According to DFT (r2SCAN), Ca$_{3}$Ag$_{2}$Sn$_{3}$ (Cmcm) has an average Ca Bader charge of 1.39 e, an average Ag Bader charge of -0.77 e and an average Sn Bader charge of -0.87 e.
At the DFT (r2SCAN) level, TaS2Br2 (C2/m) shows a cell volume per atom of 26 Å^3/atom.